First-principles data

We ran r2SCAN on ZnAuRhMg in F-43m and found that its unscreened plasma energy of free electrons is 6.43 eV, its lowest plasmon is 15.07 eV, its plasmonic quality −ε1/ε2 at 633 nm is 0.55, its sunlight absorbed by an opaque piece is 36 %, its daylight through a 10 nm film is 41 % and its mean interband ε2 from 800 to 2500 nm is 16.
When R-phase bismuth iron oxide is calculated with HSE06, the electronic permittivity is 6.14, the lowest optical vibration at Γ is 76 cm⁻¹, the highest vibration at Γ, with the longitudinal shift is 674 cm⁻¹, the mean frequency of the polar vibrations is 158 cm⁻¹ and the largest principal refractive index is 2.52.
When ZnV3 in Cmmm is calculated with r2SCAN, the resistivity times mean free path along worst axis is 17.1 ×10⁻¹⁶ Ω m².
We ran r2SCAN on melt-quenched amorphous Se-Te-As (37 at.% Te and 10 at.% As, balance Se) (remark: a learned potential made the glass) and found that its static dielectric constant is 18.4.
We ran r2SCAN on ScPtCu2 in Pmmn and found that its resistivity times mean free path along worst axis is 16.9 ×10⁻¹⁶ Ω m².
When SnAlNi6 in P4/mmm is calculated with r2SCAN, the elastic constant (C11) is 273 GPa, the elastic constant (C12) is 153 GPa, the elastic constant (C13) is 155 GPa, the elastic constant (C33) is 260 GPa, the elastic constant (C44) is 125 GPa and the elastic constant (C66) is 128 GPa.
When W2TiN in P4/nmm is calculated with r2SCAN, the density is 13.77 g/cm³, the mean distance to the nearest neighbour is 2.201 Å, the lattice constant a is 3.104 Å, the lattice constant c is 10.75 Å and the mean distance from Ti to its 5 nearest neighbours is 2.166 Å.
We ran HSE06 on Ag3SnF7 in Cm (at 4 GPa) and found that its calculated smallest direct gap is 2.529 eV.